Simulation summary

At the r2SCAN level, HfTb2N2S2 (R3m, #160) shows a cell volume (hexagonal axes, Z = 3) of 384.9 Å³.
According to OFR2, D019 InTi3 has a unit cell volume of 141.2 Å³ and a number of formula units Z of 2.
According to r2SCAN, Ru4Mg17La2 (I-42m, #121) has a volume of the conventional unit cell (46 atoms) of 984.9 Å³.
According to PBEsol, NbHfCSi (Pmn2_1, #31) has a volume of the conventional unit cell (Z = 2) of 117.9 Å³.
At the HSE06 level, Sn2Cu2Ca (C2/m, #12) shows a cell volume V of 214.5 Å³, a number of formula units Z of 2 and a volume per atom of 21.45 Å³.
At the r2SCAN level, Sn4Co8Y3 (P6_3mc, #186) shows a conventional cell volume (30 atoms) of 512.7 Å³.
At the r²SCAN+rVV10 level, Cd2GeAs4 (Pnma, #62) shows a volume of the conventional unit cell (28 atoms) of 680.4 Å³ and a volume per atom of 24.30 Å³.
According to PBEsol, SnO2 (C2/m, #12) has a volume of the unit cell of 338.7 Å³ and a number of formula units Z of 8.
At the PET-OMat-S (machine-learned potential) level, Al4Pt7Pd5 (Amm2, #38) shows a cell volume V of 480.7 Å³ and a number of atoms in the cell of 32.
At the MACE-MPA-0 (machine-learned potential) level, V3HfCN2 (Imm2, #44) shows a volume of the unit cell (14 atoms) of 151.2 Å³.
According to PET-OMat-S (machine-learned potential), BaPb2S3 (P-3m1) has a unit cell volume (Z = 1) of 175.4 Å³.
At the PBEsol level, TaLaO4 (P2/c, #13) shows a cell volume (12 atoms) of 162.6 Å³ and a volume per atom of 13.55 Å³.
According to PET-OMAD-S (machine-learned potential), Pd2ScMg2 (P-3m1, #164) has a conventional cell volume (Z = 1) of 95.64 Å³.
According to PBE, MoSiO4 (Cmmm) has a volume of the unit cell (Z = 2) of 114.9 Å³.
At the rVV10 level, WMoNb2S4Se4 (Pm, #6) shows a unit-cell volume of 249.2 Å³ and a number of atoms in the cell of 12.
At the r2SCAN level, AuK2As (C2/c, #15) shows a unit cell volume of 524.8 Å³ and a number of formula units Z of 4.
At the r²SCANh level, AlBiCu2OSe3 (P1, #1) shows a conventional cell volume of 164.1 Å³ and a number of atoms in the cell of 8.
At the r2SCAN level, LiLa2P2 (P4/nmm) shows a volume of the unit cell (10 atoms) of 238.6 Å³.
According to PET-OMAD-S (machine-learned potential), W2TiC3 (I4/mmm) has a unit cell volume (12 atoms) of 121.5 Å³.
According to r2SCAN, Pt3SmGe (P4mm, #99) has a unit-cell volume of 94.45 Å³ and a number of formula units Z of 1.
At the r2SCAN level, Ti4NiGa3 (Pmm2) shows a volume of the unit cell (8 atoms) of 123.0 Å³.
At the PBE0 level, Cr2MgO4 (Cmcm, #63) shows a unit-cell volume of 260.1 Å³, a number of atoms in the cell of 28 and a volume per atom of 9.290 Å³.
At the r²SCAN+U level, CoLi2O3 (Fddd, #70) shows a unit cell volume (Z = 16) of 761.3 Å³.
According to PBEsol, thortveitite-type Mg2As2O7 (C2/m, #12) has a cell volume of 260.8 Å³, a number of formula units Z of 2 and a volume per atom of 11.85 Å³.